KBa$_{4}$Sb$_{3}$O in I4/mcm by SevenNet-l3i5 (machine-learned potential) => unit-cell volume (Z = 4) 1350 Å³
zirconium tin sulfide (ZrSn$_{2}$S$_{6}$) in P-31c by rev-vdW-DF2 => unit-cell volume (Z = 2) 417.4 Å³, volume per atom 23.19 Å³
C$_{6}$H$_{4}$Cl$_{2}$CoN$_{2}$ in Pnma by r2SCAN+rVV10 => unit-cell volume (60 atoms) 805.2 Å³
Cs5Cd2As3 in I4/mmm by GGA-PBEsol => unit-cell volume (Z = 2) 694.3 Å³, volume per atom 34.72 Å³
SnCSi in C2/m by LDA => unit-cell volume (12 atoms) 197.1 Å³
Th$_{3}$Ga$_{2}$ intermetallic in P4/mbm by r²SCAN => unit-cell volume (Z = 2) 272.2 Å³
beryllium zinc phosphide (BeZnP$_{4}$) in P2$_{1}$2$_{1}$2$_{1}$ by r2SCANh => unit-cell volume 431.5 Å³, number of atoms in the cell 24
nickel zirconium sulfide (Ni$_{2}$ZrS$_{4}$) in P4$_{1}$22 by r2SCAN+rVV10 => unit-cell volume (28 atoms) 501.5 Å³
Zr5Ru6Sn in Immm by r²SCAN => unit-cell volume (Z = 2) 411.4 Å³
nickel cobalt ruthenium silicide (Ni$_{2}$Co$_{3}$RuSi$_{4}$) in C2/m by SevenNet-0 (machine-learned potential) => unit-cell volume (Z = 4) 489.2 Å³
Ta2V2C3 in R3m by r²SCAN => unit-cell volume (hexagonal axes) 233.5 Å³, number of formula units Z 3
AgGaSeS in I212121 by PBEsol+D3 => unit-cell volume (16 atoms) 352.9 Å³, volume per atom 22.06 Å³
Sr$_{2}$SeTe in P4/mmm by vdW-DF2 => unit-cell volume 146.6 Å³, number of formula units Z 1
Co$_{2}$Al$_{13}$Cd intermetallic in Amm2 by CHGNet 0.3.0 (machine-learned potential) (remark: doubtful: it relaxed to a cell whose proportions differ from the given one's by over 8%) => unit-cell volume (32 atoms) 543.6 Å³
barium zinc iodide (BaZnI$_{4}$) in I4$_{1}$/a by r2SCAN+rVV10 => unit-cell volume 962.2 Å³, number of atoms in the cell 24
Pu$_{5}$Pt$_{3}$ intermetallic in P6$_{3}$/mcm by r²SCAN => unit-cell volume (Z = 2) 387.8 Å³